r²SCAN+U gives V4HO5 in C2 a volumetric mass density of 4.70 g/cm^3. revTPSS predicts that Ni2In-type magnesium stannide in P6_3/mmc, hexagonal has a calculated VBM–CBM gap of 0.00 eV. In experiments on Mg2Sn (antifluorite, Fm-3m), the band gap is 0.21 eV (298 K). PBE gives SrNi2B2C in I4/mmm a heat of formation of -0.24 eV per atom. r2SCAN predicts that cubic Cs3 H6 In1 in Fm-3m, cubic has a net magnetic moment μ of 0.00 μB per atom. PET-MAD-S 1.6 (machine-learned potential) gives alpha-titanium in P6_3/mmc, hexagonal (at 12 GPa) (remark: without LO-TO splitting) an ω_max(Γ) of 265 cm^-1. r2SCAN predicts that NiSb in P63/mmc (on the lattice of NiAs) has a density of states N(E) averaged over approximately EF ± 0.2 eV of 0.271 states/eV per atom, an avg. Fermi velocity vF of 10.17 10⁵ m/s and a highest spin moment of any atom of 0.000 μ_B. G₀W₀@r²SCAN gives cubic Ba2 O6 Sn1 Ti1 in Fm-3m, cubic a calculated minimum direct gap minus fundamental gap from G0W0, excluding exciton binding of 0.06 eV. r²SCAN+rVV10 gives tetragonal In5 Se8 Tl3 in P422, tetragonal an atomic volume of 27.7 Å³/atom.